First-principles data

Compound & Symmetry & Theory & Result \\
\hline
Ga2Au5Sr2 & P4/mmm & r²SCAN & interband ε2 (0.5 eV) 108; interband ε2 (0.75 eV) 55; interband ε2 (1 eV) 33; interband ε2 (1.25 eV) 23; interband ε2 (1.5 eV) 14; interband ε2 (2 eV) 9.8 \\
Ag6ZnGa8 & R-3 & r²SCAN & interband ε2 (0.5 eV) 157; interband ε2 (0.75 eV) 90; interband ε2 (1 eV) 64; interband ε2 (1.25 eV) 49; interband ε2 (1.5 eV) 40; interband ε2 (2 eV) 29 \\
Mg4Rh2CuAu & R-3m & r²SCAN & interband ε2 (0.5 eV) 84; interband ε2 (0.75 eV) 22; interband ε2 (1 eV) 15; interband ε2 (1.25 eV) 14; interband ε2 (1.5 eV) 14; interband ε2 (2 eV) 10 \\
VSnS2 & R-3m & r²SCAN & interband ε2 (3 eV) 8.3; interband ε2 (5 eV) 9.1 \\
NiHf6Ge2 & P-62m & r²SCAN & interband ε2 (3 eV) 13; interband ε2 (5 eV) 8.3 \\
Hf4InAlN2 & P-6m2 & r²SCAN & interband ε2 (3 eV) 16; interband ε2 (5 eV) 7.1 \\
AlTi3C4 & Pm-3m & r²SCAN & interband ε2 (3 eV) 11; interband ε2 (5 eV) 9.5 \\
Sn4PdSe3 & Pm & r2SCAN+rVV10 & interband ε2 (3 eV) 23; interband ε2 (5 eV) 6.5 \\
Au4MnTi & P4/mmm & r²SCAN & interband ε2 (0.5 eV) 30; interband ε2 (0.75 eV) 31; interband ε2 (1 eV) 35; interband ε2 (1.25 eV) 23; interband ε2 (1.5 eV) 24; interband ε2 (2 eV) 15 \\
BaPt2 & Fd-3m & r²SCAN & interband ε2 (0.5 eV) 28; interband ε2 (0.75 eV) 22; interband ε2 (1 eV) 24; interband ε2 (1.25 eV) 18; interband ε2 (1.5 eV) 22; interband ε2 (2 eV) 28 \\
InCuS2 & P3m1 & r²SCAN & interband ε2 (3 eV) 5.5; interband ε2 (5 eV) 7.5 \\
CuPt2Rh2 & C2/m & r²SCAN & interband ε2 (0.5 eV) 165; interband ε2 (0.75 eV) 127; interband ε2 (1 eV) 120; interband ε2 (1.25 eV) 95; interband ε2 (1.5 eV) 59; interband ε2 (2 eV) 29 \\
SnCa7Ge2N2 & Cmmm & r²SCAN & interband ε2 (3 eV) 9.3; interband ε2 (5 eV) 5.7 \\
Pt2PdB & Cmcm & r²SCAN & interband ε2 (0.5 eV) 85; interband ε2 (0.75 eV) 51; interband ε2 (1 eV) 39; interband ε2 (1.25 eV) 33; interband ε2 (1.5 eV) 27; interband ε2 (2 eV) 20 \\
Ti6AlAs2 & P-62m & r²SCAN & interband ε2 (3 eV) 15; interband ε2 (5 eV) 7.1 \\
SnCuPd2 & P4/mmm & r²SCAN & interband ε2 (0.5 eV) 37; interband ε2 (0.75 eV) 22; interband ε2 (1 eV) 15; interband ε2 (1.25 eV) 17; interband ε2 (1.5 eV) 19; interband ε2 (2 eV) 17 \\
PaIrAl & P-62m & r²SCAN & interband ε2 (3 eV) 16; interband ε2 (5 eV) 12 \\
Al2GaAu4Y & R-3m & r²SCAN & interband ε2 (3 eV) 14; interband ε2 (5 eV) 4.7 \\
La4GeAs2 & I-42d & r2SCAN+rVV10 & interband ε2 (3 eV) 13; interband ε2 (5 eV) 8.4 \\
CrMgSc2C & P4/mmm & r²SCAN & interband ε2 (0.5 eV) 11; interband ε2 (0.75 eV) 27; interband ε2 (1 eV) 24; interband ε2 (1.25 eV) 23; interband ε2 (1.5 eV) 18; interband ε2 (2 eV) 18 \\
NbS & Cm & r²SCAN & interband ε2 (3 eV) 17; interband ε2 (5 eV) 8.8 \\
Sn2PtSrSi & I4mm & r²SCAN & interband ε2 (3 eV) 17; interband ε2 (5 eV) 6.0 \\
MnSrGe3 & P63/mmc & r²SCAN & interband ε2 (0.5 eV) 19; interband ε2 (0.75 eV) 21; interband ε2 (1 eV) 25; interband ε2 (1.25 eV) 38; interband ε2 (1.5 eV) 31; interband ε2 (2 eV) 26 \\
Sr3RhC4 & C2/m & r²SCAN & interband ε2 (0.5 eV) 16; interband ε2 (0.75 eV) 8.0; interband ε2 (1 eV) 3.5; interband ε2 (1.25 eV) 2.7; interband ε2 (1.5 eV) 4.2; interband ε2 (2 eV) 4.9 \\